Q: What does r2SCAN+rVV10 give for HgMgCaCl6 (space group P-31c)?
A: The formation energy relative to the convex hull is 29 meV/atom, the crystal binding energy relative to isolated atoms is 3.34 eV/atom, the theoretical density is 3.59 g/cm^3 and the formation energy per atom including spin-orbit coupling is -1.927 eV/atom.